First-principles data

At the r2SCAN+rVV10 level, LiYBr4 (P2/m) shows a unit cell volume (6 atoms) of 174.7 Å³. At the DFT (PBEsol) level, In3Ga2Sb4As (Imm2) shows a cell volume V of 617.5 Å³ and a number of formula units Z of 2. According to DFT (PBE), Ti$_2$Cd (I4/mmm) has a cell volume V of 111.2 Å³, a number of formula units Z of 2 and a volume per atom of 18.54 Å³. At the TM level, Ti$_5$Fe$_4$Au (P4/mmm) shows a volume of the unit cell of 134.2 Å³ and a number of atoms in the cell of 10. According to HSE06+D3(BJ), HfSSe (P3m1) has a volume of the unit cell (Z = 3) of 202.1 Å³. According to DFT (PBEsol), Na$_2$RbAsF$_6$ (Fm$\bar{3}$m) has a volume of the unit cell (40 atoms) of 775.1 Å³. According to MACE-MPA-0 (machine-learned potential), YAgTe$_2$ (P$\bar{4}$2$_1$m) has a cell volume V (8 atoms) of 239.4 Å³. According to DFT (r2SCAN), Zr6ON (P312) has a unit cell volume (Z = 2) of 290.8 Å³. According to r2SCAN+D3(BJ), Hf$_2$Br$_5$Cl (Amm2) has a unit-cell volume of 480.8 Å³ and a number of formula units Z of 2. At the DFT (r2SCAN) level, LiWSbO$_6$ (P312) shows a volume of the unit cell of 110.2 Å³ and a number of formula units Z of 1. At the PET-OMat-S (machine-learned potential) level, CuFeS2O8 (C2/m) shows a unit cell volume of 287.8 Å³ and a number of formula units Z of 2. According to PET-OMat-S (machine-learned potential), Mg$_2$AgZn$_3$ (R$\bar{3}$m) has a cell volume V (hexagonal axes, Z = 3) of 311.4 Å³. At the PET-OMat-S (machine-learned potential) level, MnTe (Fm$\bar{3}$m) (remark: not the ground state) shows a volume of the unit cell of 191.3 Å³ and a number of atoms in the cell of 8. According to PET-OMat-S (machine-learned potential), ZrIrCuAl (P4/nmm) has a unit cell volume of 127.0 Å³, a number of formula units Z of 2 and a volume per atom of 15.88 Å³. At the DFT (r2SCAN) level, Lu2(HPO3)3 (Pnma) shows a volume of the conventional unit cell of 735.1 Å³ and a number of atoms in the cell of 68. According to DFT (r2SCAN), TaS (P$\bar{6}$m2) has a volume of the unit cell of 30.68 Å³, a number of formula units Z of 1 and a volume per atom of 15.34 Å³. At the DFT (PBE) level, HfZrO4 (I41/a) shows a conventional cell volume of 273.3 Å³ and a number of atoms in the cell of 24. According to DFT (PBEsol), SrCa$_2$LaNi (P4/mmm) has a unit cell volume of 173.3 Å³ and a number of atoms in the cell of 5. At the DFT (r2SCAN) level, NaCm2F9 (Cc) shows a conventional cell volume (48 atoms) of 653.3 Å³. At the DFT (r2SCAN) level, Sr$_6$Zn$_5$ (Immm) shows a unit cell volume of 704.9 Å³ and a number of formula units Z of 2. At the DFT (r2SCAN) level, TaBO$_4$ (P4/nbm) shows a cell volume of 96.24 Å³, a number of atoms in the cell of 12 and a volume per atom of 8.020 Å³. According to DFT (LDA), trigonal Te (P3121) has a cell volume (3 atoms) of 93.14 Å³. According to PET-OMat-S (machine-learned potential), Mg$_3$Zn$_5$Se$_2$Te$_6$ (R3m) has a volume of the conventional unit cell (hexagonal axes) of 1425 Å³ and a number of formula units Z of 3. According to MACE-MPA-0 (machine-learned potential), Ta (Im-3m) has a cell volume V (2 atoms) of 36.55 Å³.